Simulation summary

## Co2Mo5N8 [P2/c]
DFT-r2SCAN results
shear modulus: 158 GPa
Young's modulus: 396 GPa

## Ba2AgAu4Sb3 [P-4m2]
r2SCAN+SOC results
density of states within about 0.2 eV of the Fermi level: 0.272 states/eV per atom